Task: estimate the HSE06 hybrid DFT result for GaInMgSe4 in No. 82.
Answer: computed electronic band gap 2.67 eV

Task: estimate the DFT-LDA result for Zn4S3Se in I4/mmm.
Answer: computed electronic band gap 0.00 eV